Computed values

Ba2AlSn2F11 in P3_2, tin-119 Mössbauer spectra; r²SCAN; site-averaged isomer shift δ_IS (CaSnO3 or SnO2 reference): 3.40 mm/s
LaIrPdSn2 in P4/nmm, 119Sn Mössbauer spectrum; r²SCAN; site-averaged isomer shift δ_IS (CaSnO3 or SnO2 reference): 1.66 mm/s